Calculated properties

| compound | symmetry | system | functional | result |
|---|---|---|---|---|
| GaTe0.25S0.75 | P63/mmc | random alloy | r2SCAN+rVV10 | mean nearest-neighbor Ga–Te bond distance 2.62 Å; mean nearest-neighbor Ga–S bond distance 2.35 Å |
| Ta₁.₅Ti₁.₅AlC₂ | P6₃/mmc, hexagonal | chemically disordered alloy | r²SCAN | mean nearest-neighbor Ti–C bond distance 2.15 Å; mean nearest-neighbor Ta–C bond distance 2.18 Å |
| Y₀.₅₃₃La₀.₄₆₇Ir₃B₂ | P6/mmm, hexagonal | chemically disordered alloy | r²SCAN | mean separation between nearest-neighbor lanthanum atoms 3.10 Å; mean nearest-neighbor La–Y bond distance 3.13 Å; mean nearest-neighbor La–Ir bond distance 3.18 Å; mean nearest-neighbor La–B bond distance 3.17 Å; mean separation between nearest-neighbor yttrium atoms 3.12 Å; mean nearest-neighbor Y–Ir bond distance 3.15 Å |
| Ti₂Al₀.₅In₀.₅C | P6₃/mmc, hexagonal | chemically disordered alloy | r²SCAN | mean nearest-neighbor Ti–Al bond distance 2.95 Å; mean nearest-neighbor Ti–In bond distance 2.97 Å; mean separation between nearest-neighbor aluminum atoms 3.03 Å; mean nearest-neighbor Al–In bond distance 3.10 Å; mean separation between nearest-neighbor indium atoms 3.14 Å |
| Ti₀.₀₅Hf₀.₉₅O₂ | P2₁/c, monoclinic | chemically disordered alloy | r²SCAN | mean nearest-neighbor Hf–O bond distance 2.14 Å; mean nearest-neighbor Ti–O bond distance 2.09 Å |
| Ca₀.₃₅Ba₀.₆₅WO₄ | C2/c, monoclinic | chemically disordered alloy | r²SCAN | mean nearest-neighbor Ba–O bond distance 2.73 Å; mean nearest-neighbor Ca–O bond distance 2.54 Å |
| Mg₀.₆₆₇Ni₀.₃₃₃Ta₂O₆ | P4₂/mnm, tetragonal | chemically disordered alloy | r2SCAN+U | mean nearest-neighbor Ni–O bond distance 2.09 Å; mean nearest-neighbor Mg–O bond distance 2.09 Å |